Compound	Symmetry	System	Functional	Remark	Result
Sr2AlGeRu2O10	P2/c, no. 13	-	HSE06	-	computed band gap 1.1 eV
ScZrCoNi	F-43m, no. 216	-	r2SCAN	-	states at the Fermi level 0.74 per eV per atom
Cs2GeF6 (cesium hexafluorogermanate)	Fm-3m, no. 225	positive charge carriers (holes)	HSE06 + spin-orbit coupling	The holes are so heavy that they may hop rather than move in bands, which the calculation assumes	highest power factor over relaxation time (300 K) 1.3 ×10¹⁰ W/(m K² s); highest power factor over relaxation time (600 K) 1.1 ×10¹⁰ W/(m K² s); highest power factor over relaxation time (900 K) 1.7 ×10¹⁰ W/(m K² s)
PbFePtO6	P-3, no. 147	-	r2SCAN	-	electron density of states mass 0.97 m_e; effective density of conduction states at 300 K 2.4e+19 per cm³; distance to the next conduction band of its spin 0.62 eV; hole mass 5.3 m_e; hole density of states mass 14 m_e; effective density of valence states at 300 K 1.3e+21 per cm³